When Nb6FeAs2 (P-62m) is calculated with r2SCAN, the unit cell volume (9 atoms) is 149.1 Å³. When InAl3PAs3 (P3m1) is calculated with PET-MAD-S 1.6 (machine-learned potential), the unit cell volume (8 atoms) is 188.9 Å³. When melilite-type Ca2BeSi2O7 is calculated with r2SCAN, the unit cell volume (24 atoms) is 273.8 Å³ and the volume per atom is 11.41 Å³. We ran LDA on AuSbO2 (R-3m, #166) and found that its unit cell volume (hexagonal axes, 12 atoms) is 199.4 Å³. We ran HSE06 on CrCo (P4/mmm) and found that its unit cell volume (Z = 1) is 20.66 Å³. When SrSi9 (R-3m) is calculated with r2SCAN, the unit cell volume (hexagonal axes) is 1271 Å³ and the number of formula units Z is 6. We ran PET-OMat-S+D3(BJ) (machine-learned potential) on In5AlN6 (P31m) and found that its unit cell volume is 176.5 Å³ and its number of formula units Z is 1. We ran r²SCAN+SOC on HfNbMo2C4 (Cmmm) and found that its unit cell volume is 176.5 Å³ and its number of formula units Z is 2.